Simulation summary

With GGA-PBEsol, we obtain for ScPt₂ in Fd3̄m (on the lattice of ScNi2) a ⟨dNN⟩ of 2.547 Å and a Pt-site bond length averaged over the 6 nearest neighbours of 2.409 Å.
With the Bethe-Salpeter equation (on r2SCAN's bands), we obtain for Pd(NH₂)₂ in Immm a BSE binding energy of the lowest singlet exciton of 1.742 eV, an energy offset ΔE of the lowest optically bright exciton from the lowest singlet state of 1066 meV, an energy spacing from the lowest singlet exciton (S1) to the first nondark one of 1066 meV, a total oscillator strength of the lowest bright exciton of 1.47 per nm³, a polarization-maximized oscillator strength of the lowest bright excitonic transition of 4.4 per nm³ and a singlet–triplet exchange splitting of the lowest exciton of 395.1 meV.
With r²SCAN, we obtain for Tc₂RuSi₂ in I4/mmm a density of 9.13 g/cm³, a cohesive energy of 6.13 eV atom⁻¹ and a D(EF) of 0.398 per eV per atom.
With GGA-PBE, we obtain for NaLiTaNbO6 in R3 an electron effective mass m* of 1.39 m_e.
Calculations on 2H-AgCoO₂ with GGA-PBEsol yield a frequency of the lowest Γ-point optical mode (negative values denote imaginary frequencies) of 41.88 cm^-1, a direction-averaged lattice contribution to the thermal conductivity at 300 K of 61.24 W/(m·K), an in-plane (⊥ c) lattice thermal conductivity at 300 K of 77.50 W/(m·K), a κL,c(300 K) of 28.73 W/(m·K) and an isotropic average of the lattice thermal conductivity tensor at 300 K in the absence of isotopic disorder of 62.14 W/(m·K).
Calculations on KLiMoO₄ in P2₁3 with an optimally tuned hybrid with spin-orbit coupling yield a calculated E_gap of 7.85 eV.
With SevenNet-l3i5+D3(BJ) (machine-learned potential), we obtain for ScGaAl₂N₄ in P4mm a frequency of the lowest Γ-point optical mode (negative values denote imaginary frequencies) of 142.2 cm^-1.
Calculations on NaC₂N₃ in C2 with r²SCAN yield a shear modulus of 20 GPa and a Young's modulus E of 52 GPa.
Calculations on HgTe in P3221 (-1% biaxial strain in the (0001) plane) with GGA-PBE yield a hole effective mass (harmonic mean over directions) of 0.648 m_e, an E(ε) − E(0) of 0.390 meV/atom and an average of the two in-plane principal stresses (tension taken as positive) of -0.185 GPa. Experimentally, unstrained HgTe (F-43m) has a hole mass of 0.5 m_e (density-of-states).
With a learned potential, quasi-harmonic to first order, on a structure that the potential relaxed and DFT didn't, we obtain for YCu₃Te₃ in R3̄ an orientationally averaged coefficient of linear thermal expansion α at 300 K from a machine-learned interatomic potential of 17.8 ppm/°C, a MLIP-predicted mode-averaged Gruneisen parameter at T = 300 K of 1.65, a MLIP-predicted isochoric thermal pressure coefficient at 300 K of 2.83 MPa/K, a linear thermal expansion coefficient along the a axis at 300 K from a machine-learning potential of 18.7 ppm/°C, a MLIP-predicted axial thermal expansion coefficient αb at 300 K of 18.7 ppm/°C and an αc (300 K, MLIP) of 16.0 ppm/°C.
With PET-OMAD-S (machine-learned potential), we obtain for thiogallate-type CdAl₂Se₄ an elastic stiffness c44 of 28.29 GPa, a Poisson's ratio from the Hill-averaged bulk and shear moduli of 0.265, a vL (polycrystal) of 3.711 km/s, a transverse sound velocity vt of the polycrystalline aggregate of 2.098 km/s and a Debye temperature (elastic) of 236.7 K.
With r²SCAN, we obtain for YTiO3 in R3c a density of 5.16 g/cm³, a formation energy with respect to competing phases of 79 meV/atom, a cohesive energy of 6.94 eV atom⁻¹ and a D(EF) of 0.19 per eV per atom.
Calculations on In₂AlN₃ in P3̄m1 with PET-OMAD-S (machine-learned potential) (remark: without LO-TO splitting) yield a highest-frequency Γ mode without LO–TO splitting of 591 cm^-1.
With GGA-PBEsol, we obtain for a PtSeTe(010) slab in Cm (7.8 Å film) a surface energy per unit area of 0.93 J/m^2.
Calculations on BaAuH in Cmcm with r²SCAN yield a density of 7.87 g/cm³, a cohesive energy of 3.27 eV atom⁻¹ and a D(EF) of 0.066 per eV per atom.
With GGA-PBEsol, we obtain for CaO (+3.6% biaxial strain in the (001) plane) a frequency of the lowest Γ-point optical mode (negative values denote imaginary frequencies) of 186.5 cm^-1.